First-principles data

When CuRh2Al4 in Cmmm is calculated with DFT-PBEsol, the ΔEf is -0.69 eV atom⁻¹.
When NbCoAuZn intermetallic in P4mm is calculated with DFT-r2SCAN, the largest sphere-integrated spin magnetic moment is 1.53 μ_B.
We ran r2SCAN+rVV10 on yttrium fluoride (010) covered by gold (111) (remark: this method failed a lab check: a work of adhesion's change between two substrates) and found that its ideal work of separation is 0.38 J m-2, its effective work of adhesion min(W_sep, 2γ_metal) is 0.38 J m-2 and its wetting angle is 134 °.
We ran DFT-r2SCAN on lanthanum palladium phosphide (LaPdP) in P6̄m2 and found that its spectral reflectance R(λ) at 450 nm is 43 %, its spectral reflectance R(λ) at 550 nm is 45 %, its spectral reflectance R(λ) at 633 nm is 54 % and its spectral reflectance R(λ) at 650 nm is 54 %.
When ferroelectric BaAl₂O₄ is calculated with DFT-r2SCAN (remark: no self-trapped carrier was found), the self-trapping energy of the electron polaron is 0.00 eV.
When Cu₃NbTe₂S₂ in Cmm2 (at a temperature of 600 K) is calculated with DFT-r2SCAN, the frequency below which phonons contribute 50% of κL is 40 cm-1 and the frequency below which phonons contribute 90% of κL is 62 cm-1.
When CaPd₃Cu₂ intermetallic in P6/mmm is calculated with DFT-r2SCAN, the interband contribution to ε2 at 0.5 eV is 16, the interband contribution to ε2 at 0.75 eV is 14, the interband contribution to ε2 at 1 eV is 40, the interband contribution to ε2 at 1.25 eV is 36, the interband contribution to ε2 at 1.5 eV is 32 and the interband contribution to ε2 at 2 eV is 20.
When Ba₂CaV₂Si₄O₁₄ in P1 is calculated with r2SCAN+U, the mean atoms-in-molecules (AIM) charge on Ba is 1.66 e, the mean atoms-in-molecules (AIM) charge on Ca is 1.61 e, the mean atoms-in-molecules (AIM) charge on V is 1.90 e, the mean atoms-in-molecules (AIM) charge on Si is 3.32 e and the mean atoms-in-molecules (AIM) charge on O is -1.57 e.
We ran DFT-r2SCAN on samarium iron germanide (SmFe₂Ge₂) in I4/mmm and found that its cell volume per atom is 17.2 Å³ per atom.
We ran DFT-r2SCAN on rubidium sodium lead oxide (RbNaPbO₃) in C2/c and found that its magnetization M is 0.00 μB per atom.
When Al₂GeSe in I4̄2d (temperature: 300, grain: 20) is calculated with Boltzmann equation in r2SCAN+rVV10, the average lattice thermal conductivity at 300 K from the Boltzmann transport equation with r2SCAN is 24.46 W/mK, the minimum principal component of κph(300 K) from the BTE at the r²SCAN level is 23.37 W/mK, the lattice thermal conductivity anisotropy ratio κ_max/κ_min at 300 K (BTE, r2SCAN) is 1.07, the mean phonon Γ/ω at 300 K (r2SCAN BTE) is 0.73 %, the fractional contribution of intermode tunnelling to κph at T = 300 K from the phonon Boltzmann equation in r2SCAN is 1.09 % and the average lattice thermal conductivity at 300 K for a grain size of 20 nm (r2SCAN+rVV10) is 4.46 W/mK.
When cadmium beryllium telluride (Cd₄BeTe₅) in R3m is calculated with DFT-PBEsol, the lowest zone-center optical phonon frequency (negative if imaginary) is 21.64 cm-1.